First-principles data

HSE06 predicts that ZnPt$_{2}$Si$_{2}$ (C2/m) has a unit cell volume of 160.1 Å³ and a number of formula units Z of 2.

r2SCAN gives CuCl (cuprous chloride) (I4$_{1}$/a) a unit cell volume (Z = 16) of 643.2 Å³.

r2SCAN gives AgAlSiS$_{4}$ (I-4) a unit cell volume (Z = 2) of 300.2 Å³ and a volume per atom of 21.45 Å³.

r²SCAN+D3(BJ) predicts that As$_{2}$STe$_{2}$ (P2/m) has a unit cell volume of 254.9 Å³, a number of atoms in the cell of 10 and a volume per atom of 25.49 Å³.

r²SCAN+rVV10 predicts that RbIn$_{2}$NpCl$_{6}$ (R3) has a unit cell volume (hexagonal axes, 30 atoms) of 971.1 Å³ and a volume per atom of 32.37 Å³.

r2SCAN gives Ga$_{7}$N$_{6}$ (R3m) a unit cell volume (hexagonal axes) of 1396 Å³ and a number of atoms in the cell of 117.

r²SCAN+SOC gives Ba$_{2}$CuPdSn$_{6}$ (Amm2) a unit cell volume (Z = 2) of 541.9 Å³ and a volume per atom of 27.10 Å³.

EAM (force field) gives NiCu3 (Pmmm) a unit cell volume of 46.86 Å³ and a number of atoms in the cell of 4.

r2SCAN predicts that Hf3WAl2C2 (P3m1) has a unit cell volume (8 atoms) of 124.2 Å³.

SevenNet-l3i5 (machine-learned potential) predicts that MoRu$_{3}$ (P6$_{3}$/mmc) has a unit cell volume of 115.0 Å³ and a number of atoms in the cell of 8.

r2SCAN gives Zn$_{2}$SnS$_{4}$ (I-42m) a unit cell volume (Z = 2) of 316.1 Å³.

PBEsol gives Ti$_{2}$MoAl (P4/mmm) a unit cell volume (Z = 1) of 62.67 Å³.